{"formula": "Ag2CdGeO3Se", "sg": "Cm", "xc": "DFT (r2SCAN)", "unit-cell volume (16 atoms) [Å³]": 270.6}
{"formula": "SrZn2O3", "sg": "Immm", "xc": "MACE-MPA-0 (machine-learned potential)", "unit cell volume (12 atoms) [Å³]": 154.3}
{"formula": "ScNi2In2", "sg": "P4/nmm", "xc": "DFT (r2SCAN)", "volume of the unit cell (Z = 2) [Å³]": 181.0}
{"formula": "YAu3P", "sg": "I4mm", "xc": "mBEEF", "remark": "doubtful: it relaxed to a cell whose proportions differ from the given one's by over 8%", "cell volume V [Å³]": 190.8, "number of formula units Z": 2}
{"formula": "LiMgP", "sg": "P4_2/mmc", "xc": "r²SCANh", "volume of the conventional unit cell (Z = 2) [Å³]": 106.9}
{"formula": "titanium orthosilicate", "sg": "I-4", "xc": "DFT-LDA", "volume of the conventional unit cell (12 atoms) [Å³]": 241.1}
{"formula": "SbCrO3", "sg": "R3c", "xc": "vdW-DF-cx", "unit-cell volume (hexagonal axes, 30 atoms) [Å³]": 348.6}
{"formula": "half-Heusler ScAuSn", "sg": "F-43m", "xc": "PET-OMat-S (machine-learned potential)", "volume of the unit cell [Å³]": 276.0, "number of formula units Z": 4}
{"formula": "TiRu2Si", "sg": "Fm-3m", "xc": "rev-vdW-DF2", "cell volume (Z = 4) [Å³]": 213.1, "volume per atom [Å³]": 13.32}
{"formula": "ordered Mg0.25Cd0.75S0.5Te0.5", "sg": "Cm", "xc": "vdW-DF3-opt1", "unit cell volume [Å³]": 457.6, "number of atoms in the cell": 16}
{"formula": "Bi4Se3S3", "sg": "Pmc2_1", "xc": "r²SCAN+D4", "unit cell volume [Å³]": 536.4, "number of formula units Z": 2}
{"formula": "Y2Sc2BiS3", "sg": "Cmmm", "xc": "BEEF-vdW", "unit-cell volume (16 atoms) [Å³]": 355.4, "volume per atom [Å³]": 22.21}
{"formula": "TiTaFeCo", "sg": "F-43m", "xc": "DFT-LDA", "unit cell volume [Å³]": 205.7, "number of formula units Z": 4}
{"formula": "PbSn4O9", "sg": "C2", "xc": "hybrid DFT (HSE06)", "unit cell volume [Å³]": 440.5, "number of formula units Z": 2}
{"formula": "tetragonal sodium thioantimonate", "xc": "optB86b-vdW", "cell volume (Z = 2) [Å³]": 365.8}
{"formula": "Mo4BeC2", "sg": "Cmcm", "xc": "DFT (r2SCAN)", "cell volume [Å³]": 328.2, "number of formula units Z": 4}
{"formula": "Bi7Te8Se2Cl2", "sg": "R-3m", "xc": "r²SCAN+rVV10", "unit-cell volume (hexagonal axes) [Å³]": 1892, "number of atoms in the cell": 57}
{"formula": "NbPt2S5Se", "sg": "P3m1", "xc": "r²SCAN+D3(BJ)", "cell volume V (Z = 1) [Å³]": 175.7}
{"formula": "bismuth pentafluoride", "sg": "I4/m", "xc": "CHGNet 0.3.0+D3(BJ) (machine-learned potential)", "conventional cell volume [Å³]": 189.5, "number of atoms in the cell": 12, "volume per atom [Å³]": 15.79}
{"formula": "zirconium mononitride", "sg": "P6_3/mmc", "xc": "DFT (r2SCAN)", "volume of the unit cell (4 atoms) [Å³]": 50.23}
{"formula": "LaCo2As3", "sg": "Pbcm", "xc": "r²SCAN+rVV10", "unit cell volume [Å³]": 820.8, "number of atoms in the cell": 48}
{"formula": "copper", "sg": "Fm-3m", "xc": "PBE+D3", "unit cell volume (4 atoms) [Å³]": 45.85}
{"formula": "TaMo3Se3Te5", "sg": "P3m1", "xc": "rev-vdW-DF2", "unit cell volume [Å³]": 284.9, "number of formula units Z": 1}
{"formula": "Nb2Hf2GeSi", "sg": "P4mm", "xc": "DFT-LDA", "cell volume V [Å³]": 102.3, "number of formula units Z": 1}